Pd₂Cu₂H₃ (space group Cmmm, No. 65) by PBEsol → total spin moment 0.00 μB/formula unit
InVO₄ (space group P1̄, No. 2) by HSE06 → magnetic moment 0.00 μB/formula unit
SiH₃(OH) (space group Cc, No. 9) by r²SCAN+D4 → total magnetic moment 0.00 μB per formula unit
Sr₃Ru₂O₇ (space group I4/mmm, No. 139) by AM05 → M_tot per f.u. 2.96 Bohr magnetons
Zr3Nb2Si3C (space group P63/mcm) by r²SCAN → net moment 0.00 μB/formula unit
Li₂Co₂VO₄(AsO₄) (space group Amm2, No. 38) by r²SCAN+U → net magnetic moment 0.00 μB per formula unit
Re₂S₃Te (space group P3m1, No. 156) by RPBE → magnetic moment 0.37 μB/formula unit
Li₂MgHgB₂ (space group P3m1, No. 156) by r²SCAN → M_tot per f.u. 0.00 Bohr magnetons
Cs₂Li₂PbO₄ (space group P1̄, No. 2) by r²SCAN → magnetic moment 0.00 μB/formula unit
Si2Se (space group P2/c) by r²SCAN+rVV10 → M_tot per f.u. 0.00 Bohr magnetons
BaHgTe (space group P4/nmm, No. 129) by PBE → total spin moment per formula unit 0.00 μB
Y₃Ag₄Sn₄ (space group C2/m, No. 12) by r²SCAN → magnetic moment 0.00 μB/formula unit
AgZn₂AlO₄ (space group I4̄2m, No. 121) by r²SCAN → magnetic moment 0.00 μB per formula unit
Zn₇Ta₈MoO₂₈ (space group P1, No. 1) by r²SCAN → net moment 0.00 μB/formula unit
LiNi₂Cu₃F₁₂ (space group Cmmm, No. 65) by PBE+U (remark: another spin order may be lower) → magnetic moment per formula unit 1.17 μB
RuPt2AgAu4 (space group R-3m) by r²SCAN (remark: another spin order may be lower) → net moment 2.49 μB/formula unit
Cr4AgZnTe5Se3 (space group Cm) by HISS (remark: another spin order may be lower) → total magnetic moment 11.39 μB/formula unit
Cs2Sr3Ti4O11F2 (space group I4/mmm) by r²SCAN+rVV10 → magnetic moment 0.00 μB/formula unit
NaLaCo₄P₄ (space group P4/mmm, No. 123) by r²SCAN (remark: the magnetic order is undecided) → net moment 2.39 μB/formula unit
Sr2(SO4)2·H2O (space group P31) by r²SCAN → total magnetic moment 0.00 μB/formula unit
NaMnBi (space group P4/nmm, No. 129) by r²SCAN → total spin moment per formula unit 0.00 μB
SrCrO4 (space group I41/a) by r²SCAN → total spin moment 0.00 μB per formula unit
LiPuIr (space group P4/nmm, No. 129) by r²SCAN → magnetic moment per formula unit 0.00 μB
SnS (space group P-6m2) by PBE → total spin moment per formula unit 0.00 μB